According to r2SCAN, Mg2BaP2 (I4/mmm, No. 139) has a volume of the conventional unit cell of 241.3 Å³, a number of formula units Z of 2 and a volume per atom of 24.13 Å³. At the PBEsol level, Sc2SiO5 (Cmc2_1, No. 36) shows a volume of the conventional unit cell of 364.0 Å³ and a number of atoms in the cell of 32. According to HSE06, Nb2Sc2O7 (C2/m, No. 12) has a volume of the conventional unit cell (22 atoms) of 299.8 Å³ and a volume per atom of 13.63 Å³. According to PET-OMat-S (machine-learned potential), Ti3NbC2N2 (R3m) has a volume of the conventional unit cell (hexagonal axes, Z = 3) of 246.5 Å³.